Computed values

r2SCAN+rVV10 shifted to the HSE06 gap gives C10H24AlNO [P-1] a principal refractive index at 589 nm (axis nearly normal to the ab plane) of 1.61, a principal refractive index at 589 nm (35° from a) of 1.62 and an index of refraction at 7° to the b-axis for a wavelength of 589 nm of 1.63.
r2SCAN+rVV10 shifted to the HSE06 gap predicts that C14H18BrClN2 [P-1] has a refractive index at 589 nm at 28° to the c axis of 1.64, an index of refraction at 41° to the b-axis for a wavelength of 589 nm of 1.75 and a principal refractive index at 589 nm (36° from a) of 1.84.
r2SCAN shifted to the HSE06 gap predicts that Tl(HF)2(AsF6) [C2/m] has an index of refraction for b-polarized light (589 nm) of 1.47, a refractive index along the a axis at 589 nm of 1.47 and an index of refraction at 589 nm for light polarized perpendicular to the ab-plane of 1.51.
r2SCAN+U+rVV10 shifted to the HSE06 gap predicts that Al2CrCl8 [Pca2_1] has a refractive index along the a axis at 589 nm of 1.68, an index of refraction for b-polarized light (589 nm) of 1.70 and a refractive index n in the crystallographic c direction at λ = 589 nm of 1.67.
r2SCAN+rVV10 shifted to the HSE06 gap predicts that KCeTe2 [R-3m] has a n(E ⊥ c) at 589 nm of 2.48 and a refractive index n in the crystallographic c direction at λ = 589 nm of 2.30.
r2SCAN+U shifted to the HSE06 gap predicts that vanadium(III) oxyfluoride [Ama2] has a refractive index along the a axis at 589 nm of 2.42, an index of refraction for b-polarized light (589 nm) of 2.42 and a refractive index n in the crystallographic c direction at λ = 589 nm of 2.32.
r2SCAN+U+rVV10 shifted to the HSE06 gap predicts that NaHgCrCl6 [P-31c] has a n(E ⊥ c) at 589 nm of 1.98 and a refractive index n in the crystallographic c direction at λ = 589 nm of 1.91.
r2SCAN+rVV10 shifted to the HSE06 gap predicts that Cs3Ca2Br4Cl3 [Immm] has a refractive index along the a axis at 589 nm of 1.70, an index of refraction for b-polarized light (589 nm) of 1.71 and a refractive index n in the crystallographic c direction at λ = 589 nm of 1.71.
r2SCAN shifted to the HSE06 gap predicts that NaBaY(BO3)2 [R-3] has a n(E ⊥ c) at 589 nm of 1.74 and a refractive index n in the crystallographic c direction at λ = 589 nm of 1.69.